Simulation summary

BaSrF2 (R-3m, rhombohedral), under biaxial strain of +1.5% in the (0001) plane by PET-MAD-S 1.6 (machine-learned potential) => lowest optical phonon frequency at Γ (imaginary shown as negative) 76.28 1/cm
TaAl (Cmcm, orthorhombic) by r2SCAN => lowest optical phonon frequency at Γ (imaginary shown as negative) 62.75 1/cm
In3Ga2N4As (R3m, rhombohedral), uniaxial strain ∥ [0001]: +1.5% by PBEsol => lowest optical phonon frequency at Γ (imaginary shown as negative) 42.74 1/cm
CaGeTe2 (P4/mmm, tetragonal) by LDA => lowest optical phonon frequency at Γ (imaginary shown as negative) -94.16 1/cm
TiPt2S3Se3 (Cm) by rVV10 => lowest optical phonon frequency at Γ (imaginary shown as negative) 24.78 1/cm
GeBiTe2Se (C2, monoclinic) by rVV10 => lowest optical phonon frequency at Γ (imaginary shown as negative) 18.97 1/cm
Fr2KBiH2F4 (I4/mmm, tetragonal) by r2SCAN+D4 => lowest optical phonon frequency at Γ (imaginary shown as negative) -29.22 1/cm, ε∞ (isotropic average) 2.905, static refractive index n(0) averaged over directions 1.704, optical anisotropy Δn (ne − no) 0.186
Pt2Se3 (R-3m) by rVV10 => lowest optical phonon frequency at Γ (imaginary shown as negative) 56.96 1/cm
K2Li2TiTe4 (C222, orthorhombic) by r2SCAN => lowest optical phonon frequency at Γ (imaginary shown as negative) 26.63 1/cm, ε∞ (isotropic average) 4.894, static refractive index n(0) averaged over directions 2.212
Ag3BiTe4 (C2/m, monoclinic) by MACE-MPA-0 (machine-learned potential) => lowest optical phonon frequency at Γ (imaginary shown as negative) 25.15 1/cm
Pb3CdTe4 (Pmmm, orthorhombic) by PET-OMAD-S (machine-learned potential) => lowest optical phonon frequency at Γ (imaginary shown as negative) -26.12 1/cm
Al4AsBi3 (Pmm2, orthorhombic) by PBEsol => lowest optical phonon frequency at Γ (imaginary shown as negative) 36.52 1/cm
Zr3MoC2N2 (P-6m2, hexagonal) by PET-OMAD-S (machine-learned potential) => lowest optical phonon frequency at Γ (imaginary shown as negative) 115.9 1/cm
MgYPd2 (P4/mmm) by PBEsol => lowest optical phonon frequency at Γ (imaginary shown as negative) 101.8 1/cm
Na3Sr3AsSb2 (P-62m), on the lattice of Na3Ba3AsSb2 by PBEsol => lowest optical phonon frequency at Γ (imaginary shown as negative) 65.41 1/cm
SnPbGe3Si3 (Pm, monoclinic), under biaxial strain of -2% in the (001) plane by r2SCAN => lowest optical phonon frequency at Γ (imaginary shown as negative) 41.49 1/cm
BaRuAs (P4/nmm, tetragonal), in the BaRuP lattice by PBEsol => lowest optical phonon frequency at Γ (imaginary shown as negative) 65.47 1/cm
In5As4Sb (R3m, rhombohedral) by PBEsol => lowest optical phonon frequency at Γ (imaginary shown as negative) 26.92 1/cm
Zr3MoSi2 (Fmm2, orthorhombic) by PBEsol => lowest optical phonon frequency at Γ (imaginary shown as negative) 130.6 1/cm, dimensionless electron–phonon coupling λel-ph 0.414, 300 K electron mean free path 4.175 nm
8H-silicon carbide, uniaxial strain ∥ [1-100]: -1.5% by r2SCAN => lowest optical phonon frequency at Γ (imaginary shown as negative) 113.9 1/cm, ε∞ (isotropic average) 6.572, static refractive index n(0) averaged over directions 2.563; vs expt.: unstrained SiC (hexagonal (moissanite), P63mc): refractive index 2.65 (single crystal); unstrained SiC (α): electronic permittivity 6.7 (from n squared)
half-Heusler MgPtSn by PBEsol => lowest optical phonon frequency at Γ (imaginary shown as negative) 145.8 1/cm
HfTiRuZn (I4/mmm) by HISS => lowest optical phonon frequency at Γ (imaginary shown as negative) 112.4 1/cm
CsNO3 (cesium nitrate) (R32, rhombohedral) by LDA => lowest optical phonon frequency at Γ (imaginary shown as negative) -77.58 1/cm
bismuthinite (bismuth sulfide), uniaxial strain ∥ [001]: -2.4% by PET-OMat-S+D3(BJ) (machine-learned potential) => lowest optical phonon frequency at Γ (imaginary shown as negative) 34.97 1/cm
MgHf2C (P63/mmc, hexagonal) by PBEsol => lowest optical phonon frequency at Γ (imaginary shown as negative) 18.57 1/cm, ab-plane electron-phonon resistivity at 300 K 20.35 μΩ-cm, 300 K lattice-scattering resistivity along c 54.58 μΩ-cm, dimensionless electron–phonon coupling λel-ph 0.333, 300 K electron mean free path 6.133 nm
MgSc2C (R-3m, rhombohedral) by HSE12s => lowest optical phonon frequency at Γ (imaginary shown as negative) 99.19 1/cm
Al5P4As (Imm2, orthorhombic) by PET-MAD-S 1.6 (machine-learned potential) => lowest optical phonon frequency at Γ (imaginary shown as negative) 92.79 1/cm, direction-averaged lattice contribution to the thermal conductivity at 300 K 52.61 W/m-K, isotopically pure lattice thermal conductivity κ_pure at 300 K, averaged over x, y and z 52.61 W/m-K
LuZnPO (R-3m, rhombohedral), uniaxial strain ∥ [1-100]: -0.8% by PBEsol => lowest optical phonon frequency at Γ (imaginary shown as negative) 80.15 1/cm
CdSiN2 (I-42d, tetragonal), under biaxial strain of +1.2% in the (001) plane by PBEsol => lowest optical phonon frequency at Γ (imaginary shown as negative) 122.0 1/cm, ε∞ (isotropic average) 5.859, static refractive index n(0) averaged over directions 2.421, optical anisotropy Δn (ne − no) -0.071
BaMg3La2 (P4/mmm, tetragonal), -4.5% [110] uniaxial strain, lateral dimensions fixed by PET-OMAD-S (machine-learned potential) => lowest optical phonon frequency at Γ (imaginary shown as negative) 53.35 1/cm
InGa3P4 (Pm, monoclinic), under an applied pressure of 6 GPa by PBEsol => lowest optical phonon frequency at Γ (imaginary shown as negative) 43.71 1/cm
Bi2O2Te (bismuth oxytelluride) (I4/mmm, tetragonal), +1.6% biaxial (001) strain at constant perpendicular cell length by HSE06 => lowest optical phonon frequency at Γ (imaginary shown as negative) -41.68 1/cm